When Ag5AuAl4Si4O18 (No. 141) is calculated with r2SCAN meta-GGA, the heat of formation is -2.04 eV/atom.
We ran DFT-LDA on Ti4AlSiC2 (P-6m2) and found that its heat of formation is -0.84 eV/atom.
We ran HSE06, corrected for spin-orbit coupling on Cd4P2I3 (No. 61) and found that its heat of formation is -0.43 eV/atom.
We ran DFT-LDA on CsMgZn3As3 (No. 25) (remark: doubtful: it includes the strain energy of another functional's geometry) and found that its heat of formation is -0.37 eV/atom.
When Hf4SnC3 (No. 194) is calculated with DFT (PBEsol), the heat of formation is -0.94 eV/atom.
We ran r2SCAN meta-GGA on Na3PtAg2Sn3 (Cmc21) and found that its heat of formation is -0.24 eV/atom.
When a random alloy of Zr0.35Hf0.65Se3 (No. 11) is calculated with r2SCAN+rVV10, the heat of formation is -1.20 eV/atom.
We ran DFT (PBEsol) on Sn4ZnSeTe4 (No. 160) and found that its heat of formation is -0.28 eV/atom.
We ran r2SCAN+rVV10 on C10H16CuIN4S2 (No. 15) and found that its heat of formation is -0.10 eV/atom.
When LaTeSO6 (C2/m) is calculated with r2SCAN+rVV10, the heat of formation is -2.10 eV/atom.
We ran r2SCAN meta-GGA on Y6P5As (No. 12) and found that its heat of formation is -1.88 eV/atom.
We ran r2SCAN+U on Ni3WO6 (No. 148) and found that its heat of formation is -1.53 eV/atom.
When K2Hg3Sn2S8 (Aea2) is calculated with DFT (PBE), the heat of formation is -0.54 eV/atom.
We ran r2SCAN meta-GGA on MgSc2O4 (Fd-3m) and found that its heat of formation is -3.56 eV/atom.
When Sb2AsS2 (No. 12) is calculated with r2SCAN+D4, the heat of formation is -0.22 eV/atom.
When VPd2Cu (P4/mmm) is calculated with r2SCAN+rVV10 (remark: doubtful: it includes the strain energy of another functional's geometry), the heat of formation is -0.19 eV/atom.
We ran r2SCAN meta-GGA on KBiBeF6 (P21/m) and found that its heat of formation is -3.05 eV/atom.
We ran vdW-DF-cx on CaAgGe (No. 194) (remark: doubtful: it includes the strain energy of another functional's geometry) and found that its heat of formation is -0.46 eV/atom.
We ran BEEF-vdW on MgSc2Zr (P4/mmm) and found that its heat of formation is -0.05 eV/atom.
When quaternary Heusler VFeCoAl is calculated with r2SCAN meta-GGA, the heat of formation is -0.34 eV/atom.
We ran GAM on YPtGa4 (No. 63) (remark: doubtful: it includes the strain energy of another functional's geometry) and found that its heat of formation is -0.59 eV/atom.
When Ga2Te2BrI (No. 8) is calculated with PBEsol+D3(BJ) (remark: doubtful: it includes the strain energy of another functional's geometry), the heat of formation is -0.52 eV/atom.
We ran rVV10 on MoTaSeTe3 (No. 156) and found that its heat of formation is -0.33 eV/atom.
When LaAg3Sb2 (No. 164) is calculated with r2SCAN meta-GGA, the heat of formation is -0.50 eV/atom.